First-principles data

At the r²SCAN+rVV10 with HSE06 band edges level, face-centered cubic Pt(111) on top of α-SeO<sub>2</sub>(100) (remark: this method failed a lab check: a barrier's change between two metals on one substrate) shows an electron barrier of 1.08 eV and a hole barrier of 3.94 eV.